When Ca1 Cl2 F2 Sr1 (P4/nmm, #129) is calculated with r2SCAN, the volume of the conventional unit cell is 221.4 Å³ and the number of formula units Z is 2.